First-principles data

We ran r²SCAN on KSi2N3 [Cmc21] and found that its net magnetization is 0.00 Bohr magnetons per atom.

When HfTi2Ni3PdAs4 [Pm] is calculated with r²SCAN, the free-carrier plasma frequency is 0.98 eV, the square root of the mean-square Fermi velocity is 2.07 ×10⁵ m/s, the bulk resistivity × electron mean free path is 110 ×10⁻¹⁶ Ω m², the minimum plasma frequency is 0.76 eV, the maximum Drude plasma frequency is 1.18 eV and the best-axis ρλ is 74.4 ×10⁻¹⁶ Ω m².